Simulation summary

Formula, Space group, System, Method, Remark, Result
wurtzite AlN, P63mc, Li on Al's site next to Y on Al's site, HSE06, -, metastable acceptor ionization energy (0/1-) 1.12 eV; metastable (0/1-) level's depth below the conduction band minimum 4.48 eV
monoclinic ZrO₂, "P2₁/c, no. 14", O-site Cl neighboring O-site N (Cl_O–N_O), PBE0, -, metastable (4+/3+) level relative to the valence band maximum 1.65 eV
cuprite Cu₂O, -, Cu-site Mg neighboring Cu-site Mg (Mg_Cu–Mg_Cu), r²SCAN, -, metastable (2+/1+) level relative to the valence band maximum -0.40 eV
zinc-blende ZnS, -, sulfur–zinc divacancy (V_S–V_Zn), r²SCAN, -, metastable (1+/0) level relative to the valence band maximum 0.01 eV; metastable acceptor ionization energy (0/1-) 2.35 eV; metastable (1-/2-) level relative to the valence band maximum 1.34 eV
C-type Y₂O₃, -, Y-site Ca neighboring Y-site Ca (Ca_Y–Ca_Y), HSE06, -, metastable acceptor ionization energy (0/1-) 1.15 eV; metastable (0/1-) level's depth below the conduction band minimum 4.50 eV; metastable (1-/2-) level relative to the valence band maximum 1.10 eV; metastable (1-/2-) level's depth below the conduction band minimum 4.56 eV
β-Ga₂O₃, -, O-site C neighboring Ga-site Ge (C_O–Ge_Ga), HSE06, the host may rearrange around C_O–Ge_Ga(+7); C_O–Ge_Ga(+7) may not be converged, metastable (7+/6+) level relative to the valence band maximum 1.26 eV; metastable (7+/6+) level's depth below the conduction band minimum 2.92 eV
hexagonal La₂O₃, "P-3m1, no. 164", La-site Sr neighboring La-site Sr (Sr_La–Sr_La), r²SCAN, -, metastable (1-/2-) level relative to the valence band maximum 0.11 eV
ZnTe, F-43m, N on Te's site next to P on Te's site, HSE06, a lower state of N_Te–P_Te(-1) may be missing, metastable acceptor ionization energy (0/1-) 0.36 eV; metastable (0/1-) level's depth below the conduction band minimum 1.88 eV; metastable (1-/2-) level relative to the valence band maximum 0.26 eV; metastable (1-/2-) level's depth below the conduction band minimum 1.98 eV
zinc-blende CdTe, "F-43m, no. 216", Te-site P neighboring a Cd monovacancy (P_Te–V_Cd), r²SCAN, the host may rearrange around P_Te–v_Cd(0); the host may rearrange around P_Te–v_Cd(-1); P_Te–v_Cd can rearrange into a lower defect, metastable acceptor ionization energy (0/1-) 0.21 eV
rutile SnO₂, "P4₂/mnm, no. 136", Sn-site Al neighboring O-site N (Al_Sn–N_O), HSE06, the host may rearrange around Al_Sn–N_O(0), metastable (1+/0) level relative to the valence band maximum 1.88 eV; metastable donor ionization energy (1+/0) 0.96 eV; metastable acceptor ionization energy (0/1-) 1.29 eV; metastable (0/1-) level's depth below the conduction band minimum 1.55 eV
wurtzite GaN, "P6₃mc, no. 186", Ga-site C neighboring H at an interstitial site (C_Ga–Hᵢ), r²SCAN, -, metastable (2+/1+) level relative to the valence band maximum 1.62 eV; metastable (1+/0) level relative to the valence band maximum 1.66 eV
HfO₂, "Pca2₁, no. 29", Hf-site In (In_Hf), HSE06, -, metastable (1-/2-) level relative to the valence band maximum 6.03 eV; metastable (1-/2-) level's depth below the conduction band minimum 0.05 eV